Calculated properties

r²SCAN+rVV10 run on Cs₂GePb (I4₁cd) finished: bulk modulus = 14 GPa
r2SCAN meta-GGA run on BaBi₂Ca₂O₇ (I4/mmm) finished: bulk modulus = 111 GPa
r²SCAN+rVV10 run on Ba₅OSe₄ (I4) finished: bulk modulus = 39 GPa
HSE06 hybrid DFT run on BiC₂La₆Sb (Fm3̄m) finished: bulk modulus = 67 GPa
r²SCAN+rVV10 run on Cd₃₀S₁₁Se₂₁Sn (Cm) finished: bulk modulus = 50 GPa
r2SCAN meta-GGA run on Ho6WO12 (R-3) finished: bulk modulus = 164 GPa
r²SCAN+rVV10 run on GeSe₂ (P2₁/c) finished: bulk modulus = 16 GPa
r2SCAN meta-GGA run on BaMg₂P₂ (I4/mmm) finished: bulk modulus = 48 GPa